## Ag2TeSeS2 (Cc)
DFT (r2SCAN) results
electrons per atom (filled shells, Ag 4d): 9.8
band centre from the valence band top (filled shells, Ag 4d): -3.24 eV
electrons per atom (filled shells, Te 5s): 1.8
band centre from the valence band top (filled shells, Te 5s): -12.19 eV
electrons per atom (filled shells, Te 5p): 3.2
electrons per atom (filled shells, Se 4p): 4.7

## IrVTe4 (Pmn21)
r2SCAN+rVV10 results
electrons per atom (filled shells, Ir 5d): 8.1
band centre from the Fermi level (filled shells, Ir 5d): -3.17 eV
electrons per atom (filled shells, V 3d): 3.9
band centre from the Fermi level (filled shells, V 3d): -1.62 eV
electrons per atom (filled shells, Te 5s): 1.9
band centre from the Fermi level (filled shells, Te 5s): -11.43 eV

## CdPdRh2O6 (Cmmm)
DFT (r2SCAN) results
electrons per atom (filled shells, Cd 4d): 9.9
band centre from the Fermi level (filled shells, Cd 4d): -7.44 eV
electrons per atom (filled shells, Pd 4d): 8.4
band centre from the Fermi level (filled shells, Pd 4d): -2.58 eV
electrons per atom (filled shells, Rh 4d): 7.0
band centre from the Fermi level (filled shells, Rh 4d): -2.99 eV

## LaNiRhP2 (P4/nmm)
DFT (r2SCAN) results
electrons per atom (filled shells, La 5d): 2.3
electrons per atom (filled shells, La 4f): 0.2
band centre from the Fermi level (filled shells, La 4f): -2.49 eV
electrons per atom (filled shells, Ni 3d): 8.8
band centre from the Fermi level (filled shells, Ni 3d): -2.79 eV
electrons per atom (filled shells, Rh 4d): 8.3